Calculated properties

crystal, symmetry, method, remark, result
rhombohedral In6GaAs2Sb5, R3m, DFT (r2SCAN), -, conventional cell volume (hexagonal axes) 1364 Å³; number of formula units Z 3
tetragonal Au5Ni4, I4/mmm, EAM (force field), -, conventional cell volume (Z = 2) 260.9 Å³
rhombohedral ordered Ba0.5Sr0.5Pb3, R3m, DFT (r2SCAN), -, conventional cell volume (hexagonal axes) 799.4 Å³; number of atoms in the cell 24
SrMg, Pm-3m, DFT (PBE), -, conventional cell volume (2 atoms) 73.26 Å³
hexagonal CsAlSi, P6_3/mmc, DFT (r2SCAN), -, conventional cell volume (Z = 2) 196.4 Å³
MgZrSnO4, P21/c, r2SCAN+rVV10, -, conventional cell volume (28 atoms) 387.8 Å³; volume per atom 13.85 Å³
trigonal InGaAlN3, P3m1, PW91, -, conventional cell volume 77.29 Å³; number of formula units Z 1
tetragonal LiCd2GaTe4, I-42m, hybrid DFT (HSE06), -, conventional cell volume 522.8 Å³; number of atoms in the cell 16
tetragonal WMo2Pt, P4_2/mmc, EAM (force field), -, conventional cell volume 129.9 Å³; number of formula units Z 2; volume per atom 16.24 Å³
tetragonal MgTiZn, P4/nmm, MACE-MPA-0 (machine-learned potential), doubtful: it relaxed to a cell whose proportions differ from the given one's by over 8%, conventional cell volume (6 atoms) 105.5 Å³; volume per atom 17.58 Å³
Ru2CuAl4, I4/mmm, DFT (PBEsol), -, conventional cell volume 197.4 Å³; number of formula units Z 2; volume per atom 14.10 Å³
Ga4NPAs2, R3m, DFT (PBEsol), -, "conventional cell volume (hexagonal axes, 24 atoms) 458.2 Å³"
orthorhombic CdPb4S5, Immm, DFT (LDA), -, conventional cell volume 477.6 Å³; number of atoms in the cell 20
orthorhombic VGa2O4, Imma, DFT (PBEsol), -, conventional cell volume 295.7 Å³; number of atoms in the cell 28
La4SiBr6, Pbam, r2SCAN+rVV10, -, conventional cell volume 858.2 Å³; number of atoms in the cell 22; volume per atom 39.01 Å³
Zr4MnGa3, Pmm2, DFT (r2SCAN), -, conventional cell volume 153.6 Å³; number of formula units Z 1
tetragonal Cd2In, I4/mmm, PET-MAD-S 1.6 (machine-learned potential), -, conventional cell volume (Z = 2) 143.5 Å³
orthorhombic Al5Sb3Se3, Pmm2, hybrid DFT (HSE06), -, conventional cell volume (Z = 1) 313.1 Å³
tetragonal Hf3NbCu4, P4/mmm, DFT (PBEsol), -, conventional cell volume 126.8 Å³; number of formula units Z 1; volume per atom 15.85 Å³
tetragonal BaAu3Si, I4mm, OFR2, -, conventional cell volume (Z = 2) 220.2 Å³
Pb2Zn3CdO6, C2, DFT (r2SCAN), -, conventional cell volume 319.0 Å³; number of formula units Z 2; volume per atom 13.29 Å³
cubic BaZrO3, Pm-3m, DFT (PBEsol), -, conventional cell volume (5 atoms) 73.30 Å³
CaAuRuSi2, I-4m2, DFT (r2SCAN), -, conventional cell volume 173.0 Å³; number of formula units Z 2
Li4Hf2Se3S3, P-62m, DFT (PBE), -, conventional cell volume 234.5 Å³; number of formula units Z 1